Simulation summary

IrVO4 (I41md) by DFT-HSE06 → theoretical band gap 0.3 eV
TaV7W2Cr2 (I4mm) by DFT-PBEsol → density of states within about 0.4 eV of the Fermi level 1.179 states/eV per atom, highest zone-centre vibration of the computed cell 295.9 cm⁻¹, energy of mixing from Ta4WCr and V4WCr in the P4/mmm structure 13.96 meV/atom
CoAl(110) on a LiCl(110) (rock salt type) substrate by r2SCAN+rVV10 (remark: this method failed a lab check: a work of adhesion's change between two substrates) → work of separation 0.52 J/m², work of adhesion (at most twice the metal's surface energy) 0.52 J/m², contact angle 144 degrees
TiBiSb (Fmmm), 121Sb nuclear gamma resonance (NGR) spectrum by DFT-r2SCAN → isomer shift against InSb (Sb) -0.50 mm/s, quadrupole coupling (Sb) 7.91 mm/s, field gradient Vzz (Sb) -18.1 ×10²¹ V/m², field gradient's asymmetry (Sb) 0.84
Dy2Au2In (P4/mbm) by DFT-r2SCAN → nearest neighbours (Au–Au) 2.88 Å, nearest neighbours (Dy–Au) 2.92 Å, nearest neighbours (Au–In) 3.11 Å
Rb3Np2PuSe6 (C2/m) by r2SCAN+rVV10 → magnetic moment 1.1 μB/atom
Ti4AlBi2 (I4/mcm) by DFT-r2SCAN (remark: metallic, and in good metals electrons carry most of the heat) → bulk over shear modulus 1.63, longitudinal sound speed 4.53 km/s, transverse sound speed 2.63 km/s, mean sound speed 2.92 km/s, Debye temperature 318 K, minimum lattice thermal conductivity 0.73 W/(m K)
LiTlCdSe3 (Cm) by r2SCAN+rVV10 shifted to the HSE06 gap → refractive index at long wavelengths 2.64, electronic permittivity 6.96, refractive index at 589 nm 3.00, birefringence at long wavelengths 0.073, birefringence at 589 nm 0.115, onset of direct absorption at 1 per μm 1.48 eV
Y5Te (P4/mmm) by DFT-r2SCAN → absorption of a small sphere in water (400 to 700 nm) 22 μm²/μm³, absorption of a small sphere in water (700 to 1350 nm) 6.8 μm²/μm³
Mo2Ni6Rh (C2/m) by DFT-r2SCAN → volume 12 Å³/atom
LaGeS3 (Pna21) by DFT-r2SCAN → states at the Fermi level 0.054 per eV per atom
ErZrSbO5 (P4mm) by r2SCAN+rVV10 → volume 16 Å³/atom